Computed values

## P-6m2 TaN(10-10) on I4/mmm MoSi2(001)
r2SCAN+rVV10 results
work of separation: 1.88 J/m²
shortest distance across: 1.88 Å
contact potential: 0.93 eV

## film of orthorhombic NiGe(001) on cubic Bi₄Si₃O₁₂(100)
r2SCAN+rVV10 results
remark: this method failed a lab check: work of separation
work of separation: 1.16 J/m²

## film of tetragonal PbTiO₃(100) on cubic CsPbBr₃(110)
r2SCAN+rVV10 results
work of separation: 0.40 J/m²
shortest distance across: 2.65 Å
interface dipole: -0.45 eV

## film of hexagonal NbAu₂(112̄0) on t-ZrO₂(001)
r2SCAN+rVV10 results
remark: this method failed a lab check: work of separation
work of separation: 1.85 J/m²

## P4/mmm NbRu(111) on Cmc21 HfGeTe4(010)
r2SCAN+rVV10 results
remark: this method failed a lab check: work of separation
work of separation: 2.22 J/m²

## Fm-3m VN(100) on Fm-3m Cu(100)
r2SCAN+rVV10 results
work of separation: 1.73 J/m²
shortest distance across: 2.06 Å
contact potential: -0.791 eV

## film of α-Tl(0001) on scheelite HfGeO₄(112)
r2SCAN+rVV10 results
remark: this method failed a lab check: work of separation
work of separation: 1.12 J/m²

## film of orthorhombic SiSe₂(010) on rhombohedral CuFeO₂(011̄2)
r2SCAN+rVV10 results
work of separation: 0.33 J/m²
shortest distance across: 2.91 Å
interface dipole: -0.49 eV

## δ-MoN-structured MoN(101̄0)–Ni(111) interface
r2SCAN+rVV10 results
work of separation: 3.01 J/m²
work of adhesion (at most twice the metal's surface energy): 3.01 J/m²
contact angle: 77.5 degrees
spacing: 1.61 Å

## tungsten carbide-structured MoC(101̄0)–Pd(111) interface
r2SCAN+rVV10 results
work of separation: 4.57 J/m²
work of adhesion (at most twice the metal's surface energy): 3.78 J/m²
contact angle: 0 degrees
spacing: 1.72 Å

## film of triclinic CaGe₂O₅(100) on rhombohedral Sb₂TeSe₂(0001)
r2SCAN+rVV10 results
work of separation: 0.325 J/m²
shortest distance across: 2.93 Å
interface dipole: 0.363 eV

## film of cubic AlP(110) on rhombohedral Y₆WO₁₂(101̄1), coincidence cell 3
r2SCAN+rVV10 results
work of separation: 1.47 J/m²
shortest distance across: 1.74 Å
interface dipole: 1.58 eV

## film of hexagonal BN(0001) on trigonal Ho₂O₂Se(0001)
r2SCAN+rVV10 results
work of separation: 0.382 J/m²
shortest distance across: 3.11 Å
interface dipole: -0.301 eV

## film of orthorhombic BiVO₄(010) on cubic PrN(100)
r2SCAN+rVV10 results
work of separation: 0.997 J/m²
shortest distance across: 2.55 Å
interface dipole: 1.42 eV

## FeSi-structured CoSi(110)–Zn(0001) interface
r2SCAN+rVV10 results
work of separation: 1.63 J/m²
work of adhesion (at most twice the metal's surface energy): 1.15 J/m²
contact angle: 0 degrees
spacing: 1.64 Å

## film of cubic LiCl(100) on cubic C(100)
r2SCAN+rVV10 results
work of separation: 0.487 J/m²
shortest distance across: 2.66 Å
interface dipole: -0.0117 eV

## Fm-3m Au(111) on R-3m Sb2Te2Se(0001)
r2SCAN+rVV10 results
remark: this method failed a lab check: work of separation
work of separation: 0.671 J/m²

## film of pyrite-type PdSb₂(100) on zircon TbVO₄(110)
r2SCAN+rVV10 results
remark: this method failed a lab check: work of separation
work of separation: 0.31 J/m²

## film of cubic NaF(100) on K2NiF4-type Ba₂ZrS₄(001), coincidence cell 2
r2SCAN+rVV10 results
work of separation: 0.377 J/m²
shortest distance across: 2.60 Å
interface dipole: -0.836 eV

## film of cubic LaPd₃(100) on tetragonal InGaSb₂(001) [zincblende (100)]
r2SCAN+rVV10 results
remark: this method failed a lab check: work of separation
work of separation: 2.27 J/m²

## film of tetragonal MgF₂(110) on cubic SiC₂N₄(110)
r2SCAN+rVV10 results
work of separation: 0.14 J/m²
shortest distance across: 2.19 Å
interface dipole: 2.38 eV

## P-4m2 CdZnTe2(100) [zincblende (110)] on F-43m CdTe(110)
r2SCAN+rVV10 results
work of separation: 0.784 J/m²
shortest distance across: 2.65 Å
interface dipole: 0.0906 eV

## film of TiSi₂(010) [Cmcm] on cubic VH₂(111)
r2SCAN+rVV10 results
work of separation: 2.68 J/m²
shortest distance across: 1.76 Å
contact potential: -0.64 eV

## Fm-3m Rh(100) on P4/nmm SnO(001)
r2SCAN+rVV10 results
remark: this method failed a lab check: work of separation
work of separation: 2.70 J/m²

## film of orthorhombic Y₄C₅(100) on hexagonal PtSn(101̄0)
r2SCAN+rVV10 results
work of separation: 1.51 J/m²
shortest distance across: 2.31 Å
contact potential: -1.03 eV

## Zr-terminated orthorhombic perovskite-structured CaZrO₃(010)–Ni(111) interface
r2SCAN+rVV10 results
remark: this method failed a lab check: a work of adhesion's change between two substrates
work of separation: 1.63 J/m²
work of adhesion (at most twice the metal's surface energy): 1.63 J/m²
contact angle: 110 degrees

## film of tetragonal Ga₂AsP(112) [zincblende (110)] on orthorhombic LaRhO₃(100)
r2SCAN+rVV10 results
work of separation: 1.88 J/m²
shortest distance across: 1.89 Å
interface dipole: 0.46 eV

## film of rhombohedral LiPb(112̄0) on orthorhombic TiGe₂(010)
r2SCAN+rVV10 results
work of separation: 1.22 J/m²
shortest distance across: 2.57 Å
contact potential: -0.86 eV

## Im-3m Li(100) on Fm-3m Rh2P(100)
r2SCAN+rVV10 results
work of separation: 2.57 J/m²
shortest distance across: 2.39 Å
contact potential: -1.64 eV

## fluorite-structured SrF₂(111)–Pb(111) interface
r2SCAN+rVV10 results
remark: this method failed a lab check: a work of adhesion's change between two substrates
work of separation: 0.28 J/m²
work of adhesion (at most twice the metal's surface energy): 0.28 J/m²
contact angle: 114 degrees

## film of cubic Rb₂O(110) on hexagonal CdSe(101̄0)
r2SCAN+rVV10 results
work of separation: 0.786 J/m²
shortest distance across: 2.08 Å
interface dipole: -2.54 eV

## Fd-3m LiZn(110) on R-3c InF3(10-14)
r2SCAN+rVV10 results
remark: this method failed a lab check: work of separation
work of separation: 2.41 J/m²